Computed values

According to OFR2, InPtRh2B in #123 has a unit cell volume of 70.66 Å³ and a number of formula units Z of 1.
According to LDA, AlNaCs2Br3F3 in #42 has a unit cell volume (40 atoms) of 988.9 Å³.